First-principles data

When TiNbIr2SiGe [P3m1] (1 + 1 superlattice) is calculated with PET-OMat-S (machine-learned potential) (remark: doubtful: the cells may differ in a second way, such as a distortion that only some of them made, so their differences needn't come from the stated change), the formation energy is -0.7 eV per atom.

We ran r2SCAN meta-GGA on ScHfSnC [P63mc] and found that its formation energy is -0.8 eV per atom.

Measurements on Pt5Se4 (P21/c) find a formation enthalpy of -265.4 kJ/mol (298 K). When luberoite (Pt5Se4) is calculated with PET-OMATPES (a learned potential that was trained on r2SCAN), at its own relaxed structure and not DFT's, the formation energy is -0.4 eV per atom.

When ZnHg2CdS4 [Ama2] is calculated with HSE06 hybrid DFT, the formation energy is -0.5 eV per atom.

We ran r2SCAN meta-GGA on SrBa2Te3 [Immm] and found that its formation energy is -2.1 eV per atom.

When BiTeS2 [C2] is calculated with rVV10, the formation energy is -0.2 eV per atom.

We ran r2SCAN meta-GGA on Ti8C5 [R-3m] and found that its formation energy is -0.8 eV per atom.

When Sn3CaSe4 [Cmmm] is calculated with PET-OMat-S (machine-learned potential), the formation energy is -0.8 eV per atom.